Within DFT-r2SCAN, K2GdF6 (P-62m) is found to have a magnetic moment per atom of 0.0 μB per atom.

La4CoZn3 (P4/mmm) was studied in DFT-r2SCAN, where its absorption cross section per unit volume of a small sphere in water from 400 to 700 nm equals 18 μm²/μm³ and its absorption cross section per unit volume of a small sphere in water from 700 to 1350 nm equals 5.8 μm²/μm³.